Calculated properties

3R-AgInO$_{2}$ was studied in r²SCAN, where its gap slope with pressure equals 17.8 meV/GPa, its calculated gap slope with log volume equals -2.18 eV, its calculated least direct gap slope with log volume equals -3.08 eV and its hydrostatic bulk modulus equals 122 GPa.